DFT results

Ca3Ga3Sn2GeH3 [R3] was studied in PBEsol, where its polycrystalline longitudinal sound velocity equals 4.537 km/s, its polycrystalline shear wave velocity equals 2.749 km/s and its Debye temperature (elastic) equals 340.7 K.